- copper ruthenium fluoride (CuRuF6) (space group P-1): DFT-r2SCAN (remark: without LO-TO splitting) highest Γ-point phonon frequency 603 1/cm
- ScAlN2 (space group Pmm2): DFT-PBEsol calculated Eg 0.74 eV
- Sc4WRu5 (space group P4/mmm), (110) surface, 8.9 Å film: optB88-vdW E_vac − EF 4.39 eV
- Zr5CuBi3 intermetallic (space group P63/mcm): DFT-r2SCAN optical absorption per unit volume of a small spherical particle in water between 400 and 700 nm 14 μm²/μm³, optical absorption per unit volume of a small spherical particle in water between 700 and 1350 nm 5.4 μm²/μm³
- Cd4BrCl7 (space group Pm): PET-OMAD-S+D3(BJ) (machine-learned potential) Hill-averaged shear modulus GH 11.86 GPa, Young's modulus (Voigt–Reuss–Hill average) 30.72 GPa, frequency of the highest optical mode at Γ in the computed cell 239.2 1/cm, enthalpy of mixing ΔH_mix from the R-3m end members CdBr2 and CdCl2 1.563 meV per atom, Poisson's ratio (Hill) 0.295
- rubidium barium antimonide (RbBaSb) (space group F-43m): SCAN0 calculated Eg 2.32 eV
- a-SiN1.333, Au_i, mean over sites: DFT-HSE06 (remark: this method missed its lab check in oxides; a learned potential made the glass; only 1 of 6 sites gave a value) ε_vert(+2→+3) − E_VBM -0.79 eV, unrelaxed charge transition level, energy below E_CBM, +2 → +3 in the +2 geometry 5.27 eV, ε_vert(+1→+2) − E_VBM -0.58 eV, unrelaxed charge transition level, energy below E_CBM, +1 → +2 in the +1 geometry 4.69 eV, ε_vert(+1→0) − E_VBM 3.18 eV, unrelaxed charge transition level, energy below E_CBM, +1 → 0 in the +1 geometry 0.96 eV
- magnesium mercury cobalt sulfide (Mg4Hg11CoS16) (space group I-42m): r²SCAN+rVV10 shear modulus G 15 GPa, elastic modulus (E) 43 GPa